Calculated properties

Q: What does DFT (PBE) give for Pb₂ScSbO₆ [Imm2, orthorhombic]?
A: The unit cell volume (20 atoms) is 278.6 Å³ and the volume per atom is 13.93 Å³.

Q: What does BLYP give for VPt [Pm-3m]?
A: The unit-cell volume (Z = 1) is 32.24 Å³.

Task: estimate the MACE-MPA-0 (machine-learned potential) result for chalcopyrite CuInS2 [I-42d].
Answer: unit cell volume (Z = 4) 350.9 Å³ and volume per atom 21.93 Å³

Task: estimate the DFT (r2SCAN) result for barium magnesium germanide (BaMg₄Ge₃) [P4/mmm, tetragonal].
Answer: unit cell volume (Z = 1) 187.4 Å³

Q: What does r²SCAN+rVV10 give for La2Rh3 [Cmce]?
A: The cell volume is 419.0 Å³ and the number of atoms in the cell is 20.

Task: estimate the r²SCAN+rVV10 result for Cd₄SiSe₆ [Cc, monoclinic].
Answer: volume of the unit cell 1145 Å³, number of atoms in the cell 44 and volume per atom 26.02 Å³

Task: estimate the DFT (r2SCAN) result for cubic dipotassium hexafluoromanganate.
Answer: cell volume V 535.0 Å³ and number of formula units Z 4

Task: estimate the DFT (r2SCAN) result for Ga2TiO2 [P21212].
Answer: unit cell volume (20 atoms) 307.2 Å³ and volume per atom 15.36 Å³